r2SCAN predicts that ScNb3In2C2 [P3m1] has an energy above the ground-state hull of 10 meV atom⁻¹, an E_coh per atom of 6.01 eV/atom, a N(E_F) of 0.24 per eV per atom, a band-structure Sommerfeld coefficient γ_band of 4.48 mJ/(mol K²) and a crystal density of 7.36 g/cm3.

r2SCAN gives orthorhombic Y7Pt2Bi2 [Imm2, No. 44] an energy above the ground-state hull of 56 meV atom⁻¹, an E_coh per atom of 5.00 eV/atom, a N(E_F) of 0.73 per eV per atom, a band-structure Sommerfeld coefficient γ_band of 18.9 mJ/(mol K²), a crystal density of 7.65 g/cm3 and a formation enthalpy with spin-orbit coupling of -0.915 eV/atom.

r2SCAN+rVV10 gives rhombohedral Ba8Pd3Ag [R-3m, No. 166] an energy above the ground-state hull of 19 meV atom⁻¹, an E_coh per atom of 3.19 eV/atom, a N(E_F) of 0.63 per eV per atom, a band-structure Sommerfeld coefficient γ_band of 17.8 mJ/(mol K²) and a crystal density of 4.66 g/cm3.

r2SCAN+rVV10, harmonic, at constant volume predicts that Ba3Zn2As4 [C2/m] has a harmonic heat capacity C_V at 298 K (r2SCAN) of 217.8 J/(mol K).

r2SCAN gives hexagonal Nb4ZnInC2 [P-6m2, No. 187] an energy above the ground-state hull of 40 meV atom⁻¹, an E_coh per atom of 6.08 eV/atom, a N(E_F) of 0.40 per eV per atom, a band-structure Sommerfeld coefficient γ_band of 7.52 mJ/(mol K²) and a crystal density of 7.87 g/cm3.

PBEsol+DMFT gives cubic TiVWMn [F-43m, No. 216] an electronic specific heat coefficient of 13.668 mJ/(mol K²).

r2SCAN gives Nb3Mn [Cmcm] an energy above the ground-state hull of 75 meV atom⁻¹, an E_coh per atom of 5.57 eV/atom, a N(E_F) of 0.87 per eV per atom, a band-structure Sommerfeld coefficient γ_band of 8.16 mJ/(mol K²) and a crystal density of 8.25 g/cm3.

r2SCAN gives hexagonal AuIn6Ge2 [P-62m, No. 189] an energy above the ground-state hull of 112 meV atom⁻¹, an E_coh per atom of 2.83 eV/atom, a N(E_F) of 0.38 per eV per atom, a band-structure Sommerfeld coefficient γ_band of 8.10 mJ/(mol K²), a crystal density of 8.07 g/cm3 and a formation enthalpy with spin-orbit coupling of 0.004 eV/atom.